Simulation summary

Compound, Symmetry, Functional, Result
Ca2NiIrSn4, Amm2, DFT-r2SCAN, N(EF) with SOC 0.37 per eV per atom
SrCaPtAu, F-43m, DFT-r2SCAN, N(EF) with SOC 0.53 per eV per atom
MgMn6Sn6, P6/mmm, DFT-r2SCAN, N(EF) with SOC 0.41 per eV per atom
Mg8Sn2Si, C2/m, DFT-r2SCAN, N(EF) with SOC 0.29 per eV per atom
La3SnO6, Cmc2_1, DFT-r2SCAN, N(EF) with SOC 0.08 per eV per atom
Mg16TaAl12, I-43m, DFT-r2SCAN, N(EF) with SOC 0.45 per eV per atom; cohesive energy with SOC 2.68 eV per atom
ZrTaAl, Imma, DFT-r2SCAN, N(EF) with SOC 0.94 per eV per atom; cohesive energy with SOC 5.86 eV per atom
Ba4HgIn, P4/mmm, DFT-r2SCAN, N(EF) with SOC 0.64 per eV per atom
CsIr2Sb2, I4/mmm, r²SCAN+rVV10, N(EF) with SOC 0.29 per eV per atom
In12GaSn3, P4/mmm, DFT-r2SCAN, N(EF) with SOC 0.45 per eV per atom
Tl2Mn2ZrS4, C2/m, DFT-r2SCAN, N(EF) with SOC 0.26 per eV per atom
TaVAl2, P4/mmm, DFT-r2SCAN, N(EF) with SOC 0.39 per eV per atom; cohesive energy with SOC 5.12 eV per atom
TlMn2Se4, P2/m, r²SCAN+rVV10, N(EF) with SOC 0.39 per eV per atom
MgHfZrCu, P4mm, DFT-r2SCAN, N(EF) with SOC 0.37 per eV per atom; cohesive energy with SOC 4.40 eV per atom
TiCuAuZn, F-43m, DFT-r2SCAN, N(EF) with SOC 0.49 per eV per atom
MnAu2Zn, Fm-3m, DFT-r2SCAN, N(EF) with SOC 0.34 per eV per atom
Hf2Fe5B4, Fmmm, DFT-r2SCAN, N(EF) with SOC 0.48 per eV per atom; cohesive energy with SOC 5.77 eV per atom
Ca2PtZn4Ge3, P-4m2, DFT-r2SCAN, N(EF) with SOC 0.28 per eV per atom
Mg5RhAu4, P4/mmm, DFT-r2SCAN, N(EF) with SOC 0.28 per eV per atom
Rh3AuGe4, Pm, DFT-r2SCAN, N(EF) with SOC 0.19 per eV per atom
ScPtGaGe, C2/m, DFT-r2SCAN, N(EF) with SOC 0.41 per eV per atom
Y4AlSn3, Pmm2, DFT-r2SCAN, N(EF) with SOC 0.57 per eV per atom
Na3ThPu2Se6, C2/m, r²SCAN+rVV10, N(EF) with SOC 0.68 per eV per atom
NiRh2Ir8, C2/m, DFT-r2SCAN, N(EF) with SOC 1.03 per eV per atom; cohesive energy with SOC 6.03 eV per atom
PdGaSb, P4_2/mmc, DFT-r2SCAN, N(EF) with SOC 0.37 per eV per atom
SrPdCuSb2, I-4m2, DFT-r2SCAN, N(EF) with SOC 0.25 per eV per atom
Sc2AuZn3, Fmmm, DFT-r2SCAN, N(EF) with SOC 0.46 per eV per atom
Hf4IrPd, P4/mcc, DFT-r2SCAN, N(EF) with SOC 0.95 per eV per atom
AcCoRuO6, P312, r²SCAN+U, N(EF) with SOC 0.41 per eV per atom
MgMn4Sn6, I-42m, DFT-r2SCAN, N(EF) with SOC 0.44 per eV per atom
MgSb4Te7, P-3m1, r²SCAN+rVV10, N(EF) with SOC 0.003 per eV per atom
ThIr5, P6/mmm, DFT-r2SCAN, N(EF) with SOC 1.12 per eV per atom